We ran r2SCAN on a self-trapped hole in GeSi$_{3}$O$_{8}$ (space group P3$_{2}$21, trigonal) and found that its polaron stabilization energy is 0.75 eV, its energy level above the valence band maximum is 2.10 eV, its energy cost of the lattice distortion is 1.35 eV and its migration barrier is 0.35 eV.

When amorphous Al70Mg24La6 oxide is calculated with r2SCAN+rVV10 (remark: a learned potential made the glass), the phonon heat capacity C$_{v}$(100 K) in the harmonic approximation is 0.224 J g⁻¹ K⁻¹, the phonon heat capacity C$_{v}$(150 K) in the harmonic approximation is 0.385 J g⁻¹ K⁻¹, the phonon heat capacity C$_{v}$(200 K) in the harmonic approximation is 0.525 J g⁻¹ K⁻¹, the phonon heat capacity C$_{v}$(250 K) in the harmonic approximation is 0.638 J g⁻¹ K⁻¹, the phonon heat capacity C$_{v}$(300 K) in the harmonic approximation is 0.725 J g⁻¹ K⁻¹ and the phonon heat capacity C$_{v}$(400 K) in the harmonic approximation is 0.844 J g⁻¹ K⁻¹.